{"formula": "Li2Mn3RhO8", "sg": "No. 166", "xc": "DFT-r2SCAN", "remark": "another spin order may be lower", "net moment per formula unit [μB]": 10.00}
{"formula": "SrMgMn2Ge2", "sg": "P4/nmm", "xc": "DFT-r2SCAN", "net moment per formula unit [μB]": 0.00}